Computed values

Q: What does r2SCAN+rVV10 give for UPa2Na2Se6 in C2/m?
A: The protactinium 6d occupation number per atom is 2.5, the protactinium 5f occupation number per atom is 1.8, the normalized first moment of the occupied Pa 5f projected density of states about the VBM is -1.17 eV, the uranium 6d occupation number per atom is 2.2, the uranium 5f occupation number per atom is 3.1 and the normalized first moment of the occupied U 5f projected density of states about the VBM is -0.82 eV.

Task: estimate the r2SCAN meta-GGA result for orthorhombic EuRhIn in Pnma, orthorhombic.
Answer: average QTAIM charge of Eu 1.25 e, average QTAIM charge of Rh -1.29 e and average QTAIM charge of In 0.05 e

Task: estimate the r2SCAN meta-GGA result for tetragonal ScPt<sub>5</sub>Al<sub>2</sub> in I4/mmm, tetragonal (cell parameters taken from YPt<sub>5</sub>Al<sub>2</sub>) (remark: without LO-TO splitting).
Answer: maximum zone-center phonon frequency (no LO-TO splitting) 335 cm^-1

Task: estimate the HSE06+D3 result for Tl6Se2S in P-3.
Answer: net spin moment 0.00 μB/atom

Task: estimate the r2SCAN meta-GGA result for hexagonal InAl<sub>11</sub>O<sub>17</sub> in P6<sub>3</sub>/mmc, hexagonal.
Answer: rms atomic displacement of indium per Cartesian direction at 298 K 0.181 Å, rms atomic displacement of aluminum per Cartesian direction at 298 K 0.059 Å and rms atomic displacement of oxygen per Cartesian direction at 298 K 0.069 Å

Q: What does HSE06+BSE give for trigonal NaScS<sub>2</sub>O<sub>8</sub> in P-3m1, trigonal?
A: The E<sub>b</sub> (lowest direct exciton) is 1.312 eV, the lowest bright exciton energy is 5.100 eV and the n(589 nm) with excitonic effects is 1.744.
Experimentally, NaScS2O8 (β) has a refractive index of 1.569 (single crystal, at 589 nm, greatest principal value).

Task: estimate the r2SCAN meta-GGA result for a neutral Si-on-Ba antisite in trigonal BaSi2 in P-3m1 (27-atom cell, Si-rich).
Answer: formation energy 2.10 eV

Task: estimate the r2SCAN meta-GGA result for orthorhombic ordered SrMg<sub>0.5</sub>Zn<sub>1.5</sub> in Fmmm, orthorhombic.
Answer: hyperbolic spectral bandwidth Δ(ħω) 0.00 eV and interband ε<sub>2</sub> averaged over 800–2500 nm 21